Simulation summary

With PBEsol+D3(BJ), we obtain for Ca3Zn intermetallic (Pm-3m) (remark: doubtful) an average band velocity magnitude at EF of 2.349 10⁵ m/s.
With r2SCAN-L, we obtain for Ni2AuZn intermetallic (I4/mmm) (biaxially strained by -2.25% in the (001) plane, cell otherwise fixed) an average band velocity magnitude at EF of 3.176 10⁵ m/s, a ΔE vs. the undeformed cell of 15.02 meV/atom and an average in-plane stress (tensile positive) of -8.400 GPa.